| Compound | Space group | Functional | Result |
|---|---|---|---|
| Cl1 O8 P1 Pr4 | Pmn21, no. 31 | r2SCAN | frequency ω of the strongest infrared-active mode 341 1/cm; absolute infrared intensity of the most intense band 1612 km/mol; IR intensity summed over all modes 10639 km/mol; highest polar longitudinal optical phonon frequency 1075 1/cm |
| Ca2 Hf1 P4 Y1 | P2/m, no. 10 | r2SCAN | Ca 3d projected DOS at the Fermi level (states/eV per Ca atom) 0.15; Y 4d projected DOS at the Fermi level (states/eV per Y atom) 0.14; Hf 5d projected DOS at the Fermi level (states/eV per Hf atom) 0.12; P 3p projected DOS at the Fermi level (states/eV per P atom) 0.51 |
| Ba2 O10 Ta2 Te1 | Pbca, no. 61 | r2SCAN shifted to the HSE06 gap | na(589 nm) 1.96; refractive index nb at 589 nm 1.96; refractive index at 589 nm for light polarized along c 1.91 |
| Ni13 Pd2 | P-1, no. 2 | r2SCAN | average QTAIM atomic volume of Ni 10.8 Å3; average QTAIM atomic volume of Pd 15.0 Å3 |
| Cu1 In1 S2 Se1 Zr1 | Cmcm, no. 63 | r2SCAN | ε∞ 11.4; lattice contribution to the static dielectric constant 55.6; index of refraction 3.38; birefringence magnitude 0.357; sub-bandgap reflectance 0.296; electronic polarizability αe 24.9 Å³ per formula unit |
| Ag1 Au4 Ba1 In2 | R-3m, no. 166 | r2SCAN | Fermi-level density of states 0.39 per eV per atom |
| C4H12Si | Pnma, no. 62 | r2SCAN+rVV10 | V/N 9 A^3/atom |
| Cu6GaAl | Pmm2 | r2SCAN | principal EFG component Vzz at the Ga site -0.78 ×10²¹ V/m²; ηQ(Ga) 0.50; magnitude of e²qQ/h at the Ga site 3.20 MHz; maximum gallium nuclear quadrupole resonance (NQR) frequency 1.67 MHz; principal EFG component Vzz at the Al site -0.11 ×10²¹ V/m²; ηQ(Al) 0.86 |